At the DFT-PBE level, Hf4CrCN4 (R3m) (remark: another spin order may be lower) shows a magnetic moment per formula unit of 2.12 μB.
According to hybrid DFT (HSE06), O8Rb3Ta (I-42m, tetragonal) has a total spin moment of 0.00 μB/formula unit.
According to DFT (r2SCAN), B2C2Rh3Tc4 (Fmmm, orthorhombic) has a magnetic moment of 0.00 μB per formula unit.
At the DFT (r2SCAN) level, TiW3 (Immm, orthorhombic) shows a magnetic moment per formula unit of 0.00 μB.
According to r²SCAN+rVV10, BiNa2Tl (Fm-3m, cubic) has a total magnetic moment of 0.00 μB per formula unit.
According to DFT (r2SCAN), Li2ReBr6 (P-31m) (remark: not the ground state) has a magnetic moment of 3.00 μB/formula unit.
At the DFT (r2SCAN) level, CsF6Fr2Sc (Fm-3m, cubic) shows a magnetic moment per formula unit of 0.00 μB.
According to HISS, Co2DySi2 (I4/mmm, tetragonal) (remark: other calculations of this phase find no net moment) has a total moment μ_tot of 5.06 μB per formula unit.
According to hybrid DFT (HSE06), F4KMnNa (Amm2, orthorhombic) has a magnetic moment per formula unit of 0.00 μB.
At the r²SCAN+rVV10 level, Ba3C6Li2S4 (R-3m, rhombohedral) shows a total spin moment of 0.00 μB per formula unit.
At the r²SCAN+rVV10 level, Pt3TeZn2 (I4/mmm, tetragonal) shows a net magnetic moment of 0.00 μB/formula unit.
At the DFT (r2SCAN) level, Al4LaRhSi2 (P4/mmm, tetragonal) shows a total magnetic moment of 0.00 μB per formula unit.
According to r²SCAN+U, F7RbVZr (Cmcm, orthorhombic) has a magnetic moment of 0.00 μB per formula unit.
According to r²SCAN+rVV10, Na2MnSe2 (Ibam) has a magnetic moment per formula unit of 0.00 μB.
According to sX-LDA, MoSe6V2 (P-6m2, hexagonal) (remark: another spin order may be lower) has a magnetic moment of 2.38 μB per formula unit.
At the DFT (r2SCAN) level, AsCdK4P (Cm, monoclinic) shows a total magnetic moment of 0.00 μB per formula unit.
According to DFT (r2SCAN), AgCaNi4 (F-43m, cubic) has a net moment of 1.84 μB/formula unit.
At the DFT-PBEsol level, Ge4Ni3Zr2 (Cmce, orthorhombic) shows a total spin moment of 0.00 μB per formula unit.
At the DFT-PBEsol level, Co9AlGa2 (Immm) (remark: another spin order may be lower) shows a magnetic moment per formula unit of 12.03 μB.
According to DFT (LDA), Cl2CuO2Sr2 (I4/mmm, tetragonal) has a magnetic moment of 0.00 μB per formula unit.
At the DFT (r2SCAN) level, BGe2V5 (I4/mcm, tetragonal) shows a total spin moment of 0.00 μB per formula unit.
At the TASK level, Al2CoIr2 (I4/mmm, tetragonal) (remark: another spin order may be lower) shows a net moment per formula unit of 3.02 μB.
According to r²SCAN+rVV10, AlO6Sc3 (Ia-3, cubic) has a magnetic moment of 0.00 μB/formula unit.
According to DFT (r2SCAN), MoReS3Se (P3m1, trigonal) (remark: another spin order may be lower) has a total moment μ_tot of 0.84 μB per formula unit.